NaSnF in P4/mmm, element: Na by r2SCAN+rVV10 => principal component of the electric field gradient at the sodium nucleus 3.25 10²¹ V/m², field-gradient asymmetry (Vxx − Vyy)/Vzz at the Na nucleus 0.00, ²³Na CQ 8.17 MHz, ²³Na NQR frequency 4.09 MHz